First-principles data

compound & space group & theory & lowest optical phonon at the zone centre (negative if imaginary) [cm⁻¹] \\
\hline
ZnY2GeO6 & R-3 & PBEsol & 97.36 \\